{"formula": "triclinic K3H3BrCl2I3", "sg": "P1", "xc": "LDA", "unit-cell volume (12 atoms) [Å³]": 394.0}
{"formula": "rhombohedral Hg4SSe2Te", "sg": "R3m", "xc": "r²SCAN", "unit-cell volume (hexagonal axes, 24 atoms) [Å³]": 724.5, "volume per atom [Å³]": 30.19}
{"formula": "W2SiGe", "sg": "P2/m", "xc": "HSE", "unit-cell volume [Å³]": 59.38, "number of formula units Z": 1, "volume per atom [Å³]": 14.84}
{"formula": "tetragonal AgCu2AsTe4", "sg": "I-42m", "xc": "GGA-PBEsol", "unit-cell volume (Z = 2) [Å³]": 435.8}
{"formula": "cubic LuScRh2", "sg": "Fm-3m", "xc": "r²SCAN", "unit-cell volume [Å³]": 280.8, "number of formula units Z": 4, "volume per atom [Å³]": 17.55}
{"formula": "tetragonal Y4TiIr5", "sg": "P4/mmm", "xc": "r²SCAN", "unit-cell volume [Å³]": 188.4, "number of formula units Z": 1}
{"formula": "hexagonal InSeBr (indium selenide bromide)", "sg": "P63mc", "xc": "r2SCAN+D4", "unit-cell volume (6 atoms) [Å³]": 172.1}
{"formula": "BiSbIn2O6", "sg": "R3", "xc": "r²SCAN", "unit-cell volume (hexagonal axes) [Å³]": 449.7, "number of formula units Z": 3}
{"formula": "NbBr4", "sg": "C2/m", "xc": "r²SCAN", "unit-cell volume (Z = 4) [Å³]": 619.2}
{"formula": "Hg2Sn2AsSb3", "sg": "Fmm2", "xc": "r²SCAN", "unit-cell volume (32 atoms) [Å³]": 1066}
{"formula": "orthorhombic CsYHgS3", "sg": "Cmcm", "xc": "r2SCAN+rVV10", "unit-cell volume [Å³]": 673.7, "number of atoms in the cell": 24, "volume per atom [Å³]": 28.07}
{"formula": "infinite-layer CaCuO2", "xc": "PET-MAD-S 1.6 (machine-learned potential)", "unit-cell volume [Å³]": 46.42, "number of formula units Z": 1}
{"formula": "cubic Sr2FeH6", "sg": "Fm-3m", "xc": "GGA-PBE", "unit-cell volume [Å³]": 413.6, "number of formula units Z": 4, "volume per atom [Å³]": 11.49}
{"formula": "cubic Au2NiAg", "sg": "F-43m", "xc": "GGA-PBEsol", "unit-cell volume [Å³]": 245.9, "number of formula units Z": 4, "volume per atom [Å³]": 15.37}
{"formula": "hexagonal CoNi3", "sg": "P63/mmc", "xc": "MACE-MPA-0 (machine-learned potential)", "unit-cell volume [Å³]": 87.42, "number of formula units Z": 2, "volume per atom [Å³]": 10.93}
{"formula": "tetragonal PbTiO2Te", "sg": "I4mm", "xc": "GGA-PBE", "unit-cell volume [Å³]": 183.2, "number of atoms in the cell": 10, "volume per atom [Å³]": 18.32}
{"formula": "MnHfF6", "sg": "Fm-3m", "xc": "r²SCAN", "unit-cell volume [Å³]": 553.3, "number of formula units Z": 4, "volume per atom [Å³]": 17.29}
{"formula": "Zr2Ag2Tl3Sn", "sg": "Fmmm", "xc": "HISS", "unit-cell volume (Z = 4) [Å³]": 685.4}
{"formula": "rhombohedral Al6WO12", "sg": "R-3", "xc": "r²SCAN", "unit-cell volume (hexagonal axes) [Å³]": 515.9, "number of formula units Z": 3}
{"formula": "HfZr3Se8", "sg": "P-3m1", "xc": "PBE+D3(BJ)", "unit-cell volume [Å³]": 292.1, "number of formula units Z": 1, "volume per atom [Å³]": 24.34}
{"formula": "tetragonal GdCo2S", "sg": "P4mm", "xc": "r²SCAN", "unit-cell volume (Z = 4) [Å³]": 261.9, "volume per atom [Å³]": 16.37}
{"formula": "tetragonal Sr3Fe2O5Br2", "sg": "I4/mmm", "xc": "r2SCAN+U", "unit-cell volume [Å³]": 410.4, "number of formula units Z": 2, "volume per atom [Å³]": 17.10}
{"formula": "monoclinic K2Cu3As4O12", "sg": "C2/m", "xc": "r²SCAN", "unit-cell volume [Å³]": 589.7, "number of formula units Z": 2}
{"formula": "cubic Ga8SbAs7", "sg": "F-43m", "xc": "r²SCAN", "unit-cell volume [Å³]": 1503, "number of formula units Z": 4}
{"formula": "LiInO2", "sg": "I41/amd", "xc": "r²SCAN", "unit-cell volume (16 atoms) [Å³]": 174.3}
{"formula": "CdZn5S6", "sg": "P3m1", "xc": "PBEsol+U", "unit-cell volume (Z = 1) [Å³]": 232.0}
{"formula": "orthorhombic Sc2S2Te", "sg": "Immm", "xc": "r²SCAN", "unit-cell volume [Å³]": 251.8, "number of formula units Z": 2}
{"formula": "Ti5Ta4Co", "sg": "P4/mmm", "xc": "PET-OMat-S (machine-learned potential)", "unit-cell volume (Z = 1) [Å³]": 167.8}
{"formula": "Ruddlesden–Popper Ba3Zr2O7", "xc": "r²SCAN", "unit-cell volume (Z = 2) [Å³]": 386.1}
{"formula": "orthorhombic ScRh3B", "sg": "Pmm2", "xc": "r²SCAN", "unit-cell volume (Z = 16) [Å³]": 1102}
{"formula": "monoclinic SnGe3Si2N8", "sg": "Pm", "xc": "SevenNet-0 (machine-learned potential)", "unit-cell volume [Å³]": 177.0, "number of formula units Z": 1}
{"formula": "Hf5Fe4Ga", "sg": "P4/mmm", "xc": "r²SCAN", "remark": "doubtful", "unit-cell volume (10 atoms) [Å³]": 161.1}